According to r²SCAN, MgGeO₃ ilmenite has a unit cell volume (hexagonal axes, Z = 6) of 291.0 Å³ and a volume per atom of 9.700 Å³.
According to rigid-ion Morse (force field), MgZnO2 (space group P3m1) has a cell volume of 142.1 Å³ and a number of formula units Z of 3.
According to CHGNet 0.3.0 (machine-learned potential), RuS₂ (space group P4₂/mnm) has a unit cell volume (6 atoms) of 104.5 Å³.
At the HSE06 level, WO₃ (space group Pc) shows a unit cell volume (40 atoms) of 569.2 Å³ and a volume per atom of 14.23 Å³.
According to PBEsol, Ta₃Mo₄ (space group R3m) has a unit cell volume (hexagonal axes) of 340.5 Å³ and a number of formula units Z of 3.
According to PBEsol, TiFePt₂ (space group Fmmm) has a conventional cell volume (Z = 4) of 224.3 Å³ and a volume per atom of 14.02 Å³.
At the r²SCAN+rVV10 level, CHCuN₇ (space group P2₁2₁2₁) shows a volume of the conventional unit cell of 470.0 Å³ and a number of atoms in the cell of 40.
At the MS-PBEl level, KCaI₂Br (space group P1) shows a conventional cell volume of 457.9 Å³ and a number of formula units Z of 2.
At the r²SCAN level, Sm₂Rh₃Ga₉ (space group Cmcm) shows a cell volume V (56 atoms) of 939.1 Å³.
At the r²SCAN level, Cu₃Al₄Si₄ (space group Ibam) shows a unit-cell volume of 667.5 Å³ and a number of formula units Z of 4.
According to r²SCAN, Mg₂TeS (space group P-4m2) has a cell volume (4 atoms) of 110.6 Å³ and a volume per atom of 27.66 Å³.
According to r²SCAN+rVV10, Cu₂Al₄Te₇ (space group C2) has a cell volume (26 atoms) of 747.2 Å³ and a volume per atom of 28.74 Å³.
According to r²SCAN, MgBeGe₂AsP₃ (space group P1) has a unit-cell volume (Z = 1) of 162.4 Å³.
According to PBEsol, Ca₄N₂ClI (space group R-3m) has a unit cell volume (hexagonal axes) of 487.2 Å³ and a number of atoms in the cell of 24.
At the r²SCAN level, Zn₄S₂SeTe (space group Aem2) shows a cell volume V of 716.0 Å³ and a number of atoms in the cell of 32.
According to r²SCAN, Cd₂Hg₂SSeTe₂ (space group Pmm2) has a volume of the unit cell of 250.7 Å³ and a number of formula units Z of 1.
According to PET-MAD-S 1.6+D3(BJ) (machine-learned potential), ZrTeS₄ (space group P2/m) has a unit cell volume (6 atoms) of 142.6 Å³.
At the Stillinger-Weber (force field) level, Zn₆SeSTe₄ (space group C2) shows a volume of the conventional unit cell of 623.0 Å³ and a number of atoms in the cell of 24.
According to r²SCAN, LaRuSi₃ (space group I4mm) has a volume of the unit cell of 181.0 Å³ and a number of atoms in the cell of 10.
At the PBEsol level, K₂CaCdSb₂ (space group P-4m2) shows a volume of the conventional unit cell (6 atoms) of 201.4 Å³.
According to r²SCAN+rVV10, Mg₄As₂Te (space group Fd-3m) has a conventional cell volume of 1460 Å³ and a number of atoms in the cell of 56.
According to r²SCAN+rVV10, anti-K2NiF4-type Ba₄Bi₂O has a unit-cell volume (Z = 2) of 516.0 Å³.
According to PBEsol, GeTl₂Se₂O₈ (space group R-3m) has a volume of the unit cell (hexagonal axes) of 604.0 Å³ and a number of formula units Z of 3.
According to r²SCAN, RuNi3Co3Al (space group R3m) has a conventional cell volume (hexagonal axes) of 277.5 Å³ and a number of atoms in the cell of 24.
At the MACE-MPA-0 (machine-learned potential) level, NaAuO₂ (space group C2/m) shows a unit cell volume (8 atoms) of 114.2 Å³ and a volume per atom of 14.28 Å³.
At the PBEsol level, LiSmTe₂ (space group R-3m) shows a conventional cell volume (hexagonal axes) of 342.7 Å³ and a number of atoms in the cell of 12.
At the PET-OMat-S+D3(BJ) (machine-learned potential) level, InGa₅As₃Sb₃ (space group P3m1) shows a unit cell volume (12 atoms) of 321.9 Å³.
At the PBEsol level, PtSi (space group P6₃/mmc) shows a unit-cell volume (Z = 2) of 62.67 Å³.
At the r²SCAN+rVV10 level, Ba₂AgHfSe₅ (space group Cmc2₁) shows a unit-cell volume of 1001 Å³ and a number of atoms in the cell of 36.
According to BEEF-vdW, AuLi₄ (space group I4/m) has a cell volume (Z = 2) of 162.5 Å³.
According to r²SCAN, InB2As3 (space group P3m1) has a unit-cell volume of 111.1 Å³ and a number of atoms in the cell of 6.
According to r²SCAN, BiMnO3 (space group R3c) has a unit-cell volume (hexagonal axes) of 368.4 Å³, a number of atoms in the cell of 30 and a volume per atom of 12.28 Å³.